r2SCAN predicts that ScMg2Co [P4mm] has an on-site magnetic moment m_Sc of -0.27 μ_B and an on-site magnetic moment m_Co of 1.32 μ_B.
r2SCAN gives Zr3OsB4 [Pmmm] a bulk modulus B of 236 GPa.
HSE06 gives the (100) facet of AgPtAsS<sub>2</sub> [Cmc2<sub>1</sub>, #36] (terminated by AgPtAsS<sub>2</sub> over AgPtAsS<sub>2</sub>, from the bulk band edges) an E<sub>vac</sub> − E<sub>CBM</sub> of 5.1 eV.
r2SCAN predicts that diffusion of Zn-site Al via Zn vacancies in ZnSe (zinc(II) selenide) (singly negative) (remark: this method missed its lab check) has an E<sub>mig</sub> for diffusion in three dimensions of 1.54 eV.
r2SCAN predicts that a dilute Ag solute in Heusler Co2MnSi [Fm-3m] (remark: it replaces Co; with a chemical potential of -0.57 eV for the replaced atom) has a solution enthalpy referenced to the pure solute element of 1.79 eV.
PBEsol predicts that Chevrel-phase YMo<sub>6</sub>S<sub>8</sub> has an average DOS within approximately ±0.4 eV of the Fermi level of 0.366 states/eV per atom.
r2SCAN predicts that MnPdAu<sub>2</sub> [I-4m2, #119] has a real part of the dielectric function at 633 nm of -1.8 and an imaginary part of the dielectric function at 633 nm of 17.
LDA gives Ga2Al2As3Sb [C2] a minimum optical phonon frequency ω<sub>min</sub> at the Γ point (imaginary modes negative) of 74.70 1/cm.
r2SCAN+rVV10 with HSE06 band edges predicts that the MgBe<sub>2</sub>N<sub>2</sub>(0001)/WSe<sub>2</sub>(0001) heterojunction has a valence band offset of MgBe<sub>2</sub>N<sub>2</sub> with respect to WSe<sub>2</sub> of 0.16 eV and a conduction band offset of MgBe<sub>2</sub>N<sub>2</sub> with respect to WSe<sub>2</sub> of 4.17 eV.
r2SCAN predicts that Ca<sub>4</sub>Al<sub>6</sub>O<sub>12</sub>Te [I-43m, #217] (300 K) has an upper cut-off frequency enclosing 90% of the integrated spectral thermal conductivity κ(ω) of 384 1/cm.
r2SCAN gives La<sub>2</sub>IrSn [P2<sub>1</sub>/m, #11] a V/N of 29 Å³/atom.
HSE06 predicts that Gd<sub>2</sub>BiO<sub>2</sub> [I4/mmm, #139] (+1% (001) biaxial strain) has a calculated band-gap energy of 0.0 eV.
HSE06+SOC predicts that holes in SrCaZnBi<sub>2</sub> [Cmc2<sub>1</sub>, #36] has a maximum PF/τ at 300 K of 1.7 ×10¹⁰ W/(m K² s), a maximum PF/τ at 600 K of 5.8 ×10¹⁰ W/(m K² s) and a maximum PF/τ at 900 K of 11 ×10¹⁰ W/(m K² s).
r2SCAN gives Nb<sub>3</sub>SiB [Cmcm, #63] a bulk modulus B of 208 GPa.
HSE06 predicts that Sc<sub>2</sub>SiTe [P6<sub>3</sub>/mmc, #194] (temperature: 300, grain: 20) has a relative contribution of four-phonon processes to the scattering of heat-carrying modes at 300 K, from the Boltzmann transport equation with HSE06 of 6.1 % and a phonon mean free path at which the normalized cumulative κ<sub>L</sub> reaches 0.5 (BTE with HSE06, T = 300 K) of 33.8 nm.
r2SCAN predicts that SrPt<sub>4</sub>B [P6/mmm, #191] has a DOS at E<sub>F</sub> of 0.44 per eV per atom.
r2SCAN+U gives ZnMn<sub>4</sub>O<sub>8</sub> [R-3m, #166] (remark: without LO-TO splitting) a highest-frequency Γ mode without LO–TO splitting of 600 1/cm.
r2SCAN+rVV10 predicts that the Sn(100)/MgTiO<sub>3</sub>(10−14) (ilmenite structure) interface (remark: this method failed a lab check: a work of adhesion's change between two substrates) has a work of interfacial separation per unit area of 0.49 J/m², a W<sub>adh</sub> (upper limit 2 × metal surface energy) of 0.49 J/m² and a contact angle θ of 100 deg.
r2SCAN+U gives Cs<sub>2</sub>NaCoF<sub>6</sub> [C2/m, #12] a calculated direct gap E<sub>g</sub>^dir of 2.46 eV.
r2SCAN+rVV10 gives Sr(10-11)/TiPtGe(100) (remark: this method failed a lab check: work of separation) an interface separation energy of 2.11 J/m².
PBEsol gives ScIrFeB<sub>2</sub> [I-4m2, #119] a polycrystalline shear wave velocity of 3.260 km/s and a θ<sub>D</sub> from the mean sound velocity of 485.6 K.
r2SCAN gives ScNiRuP2 [I-4m2] an unscreened Drude plasma energy of 3.74 eV, an unscreened plasma energy (minimum over polarisation directions) of 2.83 eV, a lowest plasmon excitation energy of 19.12 eV, an α<sub>s</sub> (opaque sample) of 44 %, a visible light transmittance of a 10 nm film of 26 % and an energy width ΔE of the hyperbolic window of 0.00 eV.
r2SCAN gives CaMg3Au4 [P4/mmm] a CIE 1976 lightness of 94, a CIELAB red-green coordinate a* of -2, a CIE b* of 0.00 and a chroma C* of 2.
r2SCAN gives MgHf2Ni2 [P4/mbm] a D(E<sub>F</sub>) with spin-orbit interaction of 0.65 per eV per atom and a cohesive energy including spin-orbit coupling of 4.96 eV/atom.